Q: What does DFT (r2SCAN) give for YFe$_{2}$GeP (I4mm)?
A: The nearest neighbours (Fe–P) is 2.34 Å, the nearest neighbours (Fe–Ge) is 2.43 Å and the nearest neighbours (Y–P) is 2.98 Å.

Task: estimate the r²SCAN+D4 result for orthorhombic SiAs$_{2}$.
Answer: net moment 0.0 μB/atom

Q: What does DFT (r2SCAN) give for the (0 0 1) SrRu$_{2}$B$_{2}$ surface (I4/mmm)?
A: The surface energy is 1.0 J/m2.

Q: What does PET-MAD-S 1.6 (machine-learned potential) give for ordered Y$_{2}$Se$_{2.5}$S$_{0.5}$ (P$\bar{1}$)?
A: The volume is 28 Å³/atom.